At the DFT (r2SCAN) level, orthorhombic SmF3 shows a shortest Sm–F distance of 2.35 Å.
According to r²SCAN+rVV10, chalcopyrite AgGaSe2 in I-42d (temperature: 300) has a κph ∥ c (300 K, BTE, r2SCAN) of 0.62 W m⁻¹ K⁻¹. As measured, it has a thermal conductivity of 1 W/(m K) (single crystal, along c).
At the DFT-PBEsol level, cuprite (Cu2O) (+6.75% [110]/[001] shear strain) shows a computed direct band gap of 0.508 eV. In experiments on unstrained Cu2O (cuprite, Pn-3m), the band gap is 2.1 eV.
According to DFT (r2SCAN), monoclinic Pd3CuAu4 in C2/m has a ratio of absorption cross-section to particle volume for a small sphere suspended in water at wavelengths of 400 to 700 nm of 20 μm²/μm³ and a ratio of absorption cross-section to particle volume for a small sphere suspended in water at wavelengths of 700 to 1350 nm of 5.4 μm²/μm³.
At the r²SCAN+U level, rhombohedral CrMoF6 in R-3 (calculated at 300 K) shows a 3rd-order/2nd-order force ratio in percent for thermal displacements with classical statistics of 18, a four-phonon percentage of the total scattering rate of heat-carrying phonons of 9 and a percentage contribution of tunneling to thermal conductivity of 3.
According to DFT (r2SCAN), triclinic LiZnBO3 in P-1 has an energy above the convex hull of 0.0 meV/atom, a cohesive energy (E_coh) of 5.21 eV atom⁻¹ and a density ρ of 3.69 g/cm3.
At the r²SCAN with HSE06 band edges level, a N-on-Se substitution (NSe) in tetragonal La4Si2O7Se3 in I4_1/amd (site multiplicity 4, Wyckoff letter b, coordinates 0, 0.25, 0.38) (remark: further charges may be stable) shows a PL band width W(300 K) for electron capture by the 0 state of 0.50 eV.
According to HISS, FePtNi10 in C2/m (-2.4% uniaxial strain along [010]) has a computed band gap Eg of 0.00 eV.
At the r²SCAN+rVV10 level, monoclinic K5US5 in C2/m shows a b-axis electron effective mass of 2.5 m₀.
According to DFT (r2SCAN), rhombohedral CaAl2As2 in R-3m has an electron effective mass m* of 0.35 m₀.
According to r²SCAN+rVV10, Rb2MnSeS2 in C2/m has a mean combined spin moment of each Mn atom and the polarization it induces of 3 μB.
At the DFT (r2SCAN) level, trigonal In2Sn7 in P-31m shows an atomic volume of 27.2 Å^3/atom.